orthorhombic Al₄Pt₅PdCa₂ (Cmmm)
functional: SevenNet-0 (machine-learned potential)
volume of the conventional unit cell (24 atoms): 433.3 Å³

orthorhombic MgCaSi (Pnma)
functional: HSEsol
volume of the conventional unit cell: 268.6 Å³
number of atoms in the cell: 12
volume per atom: 22.38 Å³

tetragonal Au₄Si₃Sb (I4/mmm)
functional: r2SCAN meta-GGA
volume of the conventional unit cell (16 atoms): 306.9 Å³

cubic Sc₃YP₄ (Pm3̄m)
functional: PET-OMAD-S (machine-learned potential)
volume of the conventional unit cell (8 atoms): 153.8 Å³
volume per atom: 19.23 Å³

orthorhombic Sn₃Sr₄Si (Pmm2)
functional: MACE-MPA-0 (machine-learned potential)
volume of the conventional unit cell: 265.1 Å³
number of formula units Z: 1
volume per atom: 33.14 Å³

monoclinic VNbIn₂O₈ (P2)
functional: WC
volume of the conventional unit cell: 139.9 Å³
number of atoms in the cell: 12
volume per atom: 11.66 Å³

Mg2C3 (C2/m)
functional: HISS
volume of the conventional unit cell (10 atoms): 107.4 Å³
volume per atom: 10.74 Å³

thortveitite-type Mg₂P₂O₇
functional: MACE-MPA-0+D3(BJ) (machine-learned potential)
volume of the conventional unit cell: 236.1 Å³
number of formula units Z: 2

ScRhPt2 (C2/m)
functional: MACE-MPA-0 (machine-learned potential)
volume of the conventional unit cell: 127.2 Å³
number of atoms in the cell: 8

HfTeHBr (Cm)
functional: HSE06+D3
volume of the conventional unit cell (8 atoms): 165.7 Å³

monoclinic In₂Pd₂La (P2₁/m)
functional: r2SCAN meta-GGA
volume of the conventional unit cell: 229.7 Å³
number of atoms in the cell: 10

orthorhombic Al₂Sc₃N₅ (Immm)
functional: r2SCAN meta-GGA
volume of the conventional unit cell: 204.6 Å³
number of formula units Z: 2

monoclinic Sr₂Li₃NaS₄ (Cm)
functional: PET-OMat-S (machine-learned potential)
volume of the conventional unit cell: 436.8 Å³
number of formula units Z: 2

MnGe (P4/mmm)
functional: r2SCAN meta-GGA
volume of the conventional unit cell: 30.48 Å³
number of formula units Z: 1

monoclinic Ga₇Fe₈NiTe₈O₄₈ (C2)
functional: HSE06 hybrid DFT
volume of the conventional unit cell (144 atoms): 1511 Å³

tetragonal TlNa₂PO₄ (I4̄2m)
functional: BEEF-vdW
volume of the conventional unit cell (16 atoms): 244.6 Å³

hexagonal Co₂Ru₃Mo (P6̄m2)
functional: r2SCAN+rVV10
volume of the conventional unit cell (Z = 1): 77.86 Å³
volume per atom: 12.98 Å³

cubic Fe₅Ge₃ (Im3̄m)
functional: DFT (PBEsol)
volume of the conventional unit cell: 180.1 Å³
number of atoms in the cell: 16

orthorhombic Zn₂GeO₄ (Imma)
functional: r2SCAN meta-GGA
volume of the conventional unit cell (28 atoms): 292.0 Å³

O3-NaTiS2 (R-3m)
functional: DFT (PBE)
volume of the conventional unit cell (hexagonal axes): 221.1 Å³
number of atoms in the cell: 12
volume per atom: 18.42 Å³

tetragonal Au₇InGe₂ (I4/mmm)
functional: DFT (PBEsol)
volume of the conventional unit cell: 371.0 Å³
number of formula units Z: 2

tetragonal CdK₂GeS₄ (I4̄)
functional: SCAN
volume of the conventional unit cell: 427.4 Å³
number of formula units Z: 2

rhombohedral In₂AgLi₂ (R3̄m)
functional: r2SCAN meta-GGA
volume of the conventional unit cell (hexagonal axes, Z = 3): 280.1 Å³

triclinic Tl₂Sb₂O₉P₂ (P1̄)
functional: r2SCAN meta-GGA
volume of the conventional unit cell: 543.3 Å³
number of formula units Z: 2
volume per atom: 18.11 Å³

FeCoNi2 (I4/mmm)
functional: optPBE-vdW
volume of the conventional unit cell (Z = 2): 89.27 Å³

CrTa4ZrB6 (P2/m)
functional: MACE-MPA-0 (machine-learned potential)
volume of the conventional unit cell: 143.3 Å³
number of formula units Z: 1

rhombohedral Sc₄Sr₃O₉ (R3)
functional: r2SCAN meta-GGA
volume of the conventional unit cell (hexagonal axes, Z = 3): 657.6 Å³

SnO2 (P63/mmc)
functional: rigid-ion Morse (force field)
volume of the conventional unit cell: 347.7 Å³
number of atoms in the cell: 12

monoclinic Ag₃LiTe₂ (P2₁)
functional: DFT (PBE)
volume of the conventional unit cell: 277.6 Å³
number of formula units Z: 2

Ca3Ag7Zn4 (C2/m)
functional: r2SCAN meta-GGA
volume of the conventional unit cell (Z = 2): 560.6 Å³

triclinic CdRbSbBr₃Cl₃ (P1)
functional: r2SCAN meta-GGA
volume of the conventional unit cell: 317.9 Å³
number of formula units Z: 1

tetragonal BeNi₂H (I4̄m2)
functional: r2SCAN meta-GGA
volume of the conventional unit cell (Z = 2): 61.92 Å³